Computed values

crystal  symmetry  system  method  remark  Sommerfeld coefficient γ [mJ/(mol K²)]  experiment
Mg2 Nb1 O3  Immm, #71  constrained to the Mg2VO3 lattice  PBEsol+DMFT  -  12.636  -
Ir1 Rh2 Zn3 Zr3  P-62m, #189  (10-10) face, slab thickness = 6.3 Å  PBEsol+DMFT  -  15.885  -
Nd2Co2Al  Immm  at 10 GPa  PBEsol+DMFT  -  11.015  -
Ni4 Zn1  R-3m, #166  -  PBEsol+DMFT  -  70.15  -
As1 Ge1 Ru2 Y1  I4mm, #107  -  PBEsol+DMFT  -  4.315  -
ZrWCrC  P-6m2  on the lattice of ZrTaCrC  PBEsol+DMFT  -  13.080  -
O4 Ru1 Ti1  P21/c, #14  (001) face, slab thickness = 4.9 Å  PBEsol+DMFT  -  14.646  -
CoAu5InSn  Pm  -  PBEsol+DMFT  -  48.744  -
ε-Ti2N  P42/mnm  -3% biaxial strain in the (110) plane  PBEsol+DMFT  -  4.059  -
Ba1 Cu2 Ni1  R-3m, #166  -  PBEsol+DMFT  -  6.788  -
Ga1 O2 Pd1  R-3m, #166  (11-20) face, slab thickness = 7.3 Å  PBEsol+DMFT  -  1.844  -
kullerudite (nickel diselenide) (NiSe2)  -  (001) face, slab thickness = 3.6 Å  PBEsol+DMFT  -  2.610  -
Nb8 Re1  I4/mmm, #139  -  PBEsol+DMFT  -  27.900  -
ZrTiSe3Te  Cm  at 4.5 GPa  PBEsol+DMFT  -  2.970  -
Co4 Ga3 Hf1  P4/mmm, #123  -  PBEsol+DMFT  -  15.896  -
MnH2  I4/mmm  at 10 GPa  PBEsol+DMFT  not the ground state  13.551  -
D019 Fe3Sn  P63/mmc, #194  +1% axial strain along [1-100] at fixed cross-section  PBEsol+DMFT  -  195.76  -
Co1 Pd2 Pt2  I4/mmm, #139  under an applied pressure of 5 GPa  PBEsol+DMFT  -  46.770  -
Ga2 Ni1 Pd1 V12  Fm-3, #202  -  PBEsol+DMFT  -  119.30  -
Co1 Ta1  Pm-3m, #221  -  PBEsol+DMFT  not the ground state  15.390  -
Ca1 P2 Ru2  I4/mmm, #139  -  PBEsol+DMFT  -  3.345  -
Ag1 Co4 W3  P3m1, #156  -  PBEsol+DMFT  -  66.560  -
Pt2 Ti1  -  (010) slab, ~8 Å thick, outermost Pt replaced by Ni  PBEsol+DMFT  -  14.514  -
Ni1 Pt4  I4/m, #87  -  PBEsol+DMFT  -  26.445  -
Hf1 N4 Ti1 V2  P3m1, #156  -  PBEsol+DMFT  -  14.688  -
hexagonal titanium diboride (TiB2)  -  -  PBEsol+DMFT  -  1.143  Sommerfeld coefficient = 1.401 mJ/(mol K²)
ZrCo4Sn  F-43m  -  PBEsol+DMFT  -  30.420  -
Mo1 Pt2  Immm, #71  ε_[100] = -1.5%, uniaxial  PBEsol+DMFT  -  4.668  -
BaRuP  P4/nmm  -  PBEsol+DMFT  -  4.863  -
TaVSi4  Cm  -  PBEsol+DMFT  -  9.846  -
Ir4 Pt1 Ti1  F-43m, #216  -  PBEsol+DMFT  -  16.794  -
Ti2Ru5Al3  P2/m  -  PBEsol+DMFT  -  14.91  -